Calculated properties

1. PdI2Br [Fddd]: r2SCAN+rVV10 unit-cell volume 1894 Å³, number of formula units Z 16
2. MnPt9Au2 [P4/mmm]: BEEF-vdW cell volume 194.1 Å³, number of formula units Z 1
3. CuTe (copper monotelluride) [F-43m]: PBE unit cell volume (8 atoms) 205.0 Å³
4. InAl3Hg2Se8 [C2]: PET-OMAD-S (machine-learned potential) volume of the unit cell (28 atoms) 724.6 Å³